Simulation summary

We ran r²SCAN+rVV10 on orthorhombic IrGe(001)/ferroelectric orthorhombic ZrO2(100) (remark: this method failed a lab check: work of separation) and found that its work of separation is 1.07 J/m².
When fcc Au(111)/tetragonal BaAu2O4(110) is calculated with r²SCAN+rVV10 (remark: this method failed a lab check: work of separation), the work of separation is 1.17 J/m².